Ge7O40SSn24 [P1, triclinic]; r2SCANh; calculated band gap Eg: 2.6 eV
C4H12Br4FeAs [F-43m, cubic], +4.5% shear strain between [001] and [110]; DFT-LDA; magnetic moment per atom: 0.2 μB/atom
Ni2SbSn [P-6m2, hexagonal]; DFT (PBEsol); formation enthalpy: -0.3 eV atom⁻¹
CoO4P [Pca2_1, orthorhombic]; r2SCAN+U; minimum P–O interatomic distance: 1.53 Å; minimum Co–O interatomic distance: 1.83 Å
Ba4O8RhSb [Cmmm, orthorhombic], point defect Er_Ba, site 4i at 0 0.35 0, in the growth that favours it most; r2SCAN with HSE06 band edges (remark: further charges may be stable); defect formation energy at the valence band maximum (q = +1): 1.55 eV
CoGeZr [Pnma, orthorhombic], (010) surface, 5.8 Å film; r2SCAN+rVV10; WF: 4.3 eV
BiCuOSe [P4/nmm, tetragonal], point defect Sn_Bi; r2SCAN with HSE06 band edges; (0/1−) thermodynamic transition level above the valence band edge: 0.00 eV; (0/1−) thermodynamic transition level below the conduction band edge: 1.13 eV
β-AlGaO3, point defect V_Ga, in the growth that favours it most; r2SCAN with HSE06 band edges; E_form (EF at midgap): 3.56 eV
Mg3Mn5O4(BO3)4 [P1]; hybrid DFT (HSE06); calculated band gap Eg: 2.2 eV
cubic C(100)/SiO2(001) [P4_12_12]; r2SCAN+rVV10 with HSE06 band edges; valence band offset (C relative to SiO2): 3.00 eV; conduction band offset (C relative to SiO2): 0.745 eV
As4La2Pt3Ru [P-4m2, tetragonal]; DFT (r2SCAN); electronic density of states at the Fermi level N(EF): 0.27 per eV per atom
AgB3O5 [Pna21], (011) surface; DFT (r2SCAN); surface energy: 0.7 J/m^2
In3Se [R-3m, rhombohedral]; r2SCAN+rVV10; B0: 43 GPa
Au4CaSn3Sr2 [P-4m2, tetragonal]; DFT (r2SCAN); absorption cross section per particle volume (C_abs/V) for a small sphere immersed in water, 400 to 700 nm: 19 μm²/μm³; absorption cross section per particle volume (C_abs/V) for a small sphere immersed in water, 700 to 1350 nm: 7.2 μm²/μm³
As2In2Sr [P6_3/mmc, hexagonal]; optB88-vdW; stiffness matrix element C33: 83.8 GPa; stiffness matrix element C44: 26.5 GPa; stiffness matrix element C66: 30.2 GPa
CMg2Ni6 [Fm-3m, cubic]; DFT (r2SCAN); B0: 173 GPa
H6In2Ra [R3m, rhombohedral]; DFT (PBEsol); volume per atom: 19 Å^3/atom
AlCrO6Ta [P4_2nm, tetragonal]; r2SCAN+U; linear pressure coefficient of Eg: 5.9 meV/GPa; calculated derivative of the band gap with respect to ln V: -1.45 eV; calculated V(∂Eg^dir/∂V): -1.66 eV; d(log moment)/d(log volume): 0.78; K: 245 GPa
Ga2Ge5Y4 [P2/m, monoclinic]; DFT (r2SCAN); ρλ product along the least favorable axis: 31.3 ×10⁻¹⁶ Ω m²
PbAl(OH)2F3 [P-1]; r2SCAN+rVV10; elastic stiffness constant C11: 152 GPa; elastic stiffness constant C12: 39.2 GPa; elastic stiffness constant C13: 45.3 GPa; elastic stiffness constant C22: 64.8 GPa; elastic stiffness constant C23: 37.6 GPa; elastic stiffness constant C33: 129 GPa
Cs4F12Mn2Pd [I4_1/amd, tetragonal]; r2SCAN+U; calculated band gap Eg: 1.8 eV
Mg3Zn2 [C2/m, monoclinic]; r2SCAN+SOC; electronic DOS in a window of about ±0.4 eV centered on the Fermi energy: 0.279 states/eV per atom
BaO7S2 [P-1, triclinic]; DFT (r2SCAN); CBM effective mass: 0.67 mₑ
Cl2Ti [Pc, monoclinic]; r2SCAN+U+rVV10; energy above the convex hull: 114 meV/atom; calculated density: 3.03 g/cm^3; vs measured: Cl2Ti (P-3m1): density 3.13 g/cm³ (298 K)